Computed values

| Crystal | Space group | Case | Method | Remark | Result |
|---|---|---|---|---|---|
| cubic inverse perovskite Ca3GeO | - | germanium monovacancy | r²SCAN with HSE06 band edges | further charges may be stable | (+2/+1) CTL above the VBM 0.48 eV; (+2/+1) CTL below the CBM 0.01 eV; (+1/0) CTL above the VBM 0.48 eV; donor ionization energy (+1/0) 0.00 eV |
| ZrTiO4 | P2/c | interstitial Ti | DD-RSH-CAM | further charges may be stable | (+4/+3) CTL above the VBM 3.64 eV; (+4/+3) CTL below the CBM 1.99 eV; (+3/+2) CTL above the VBM 4.07 eV; (+3/+2) CTL below the CBM 1.56 eV |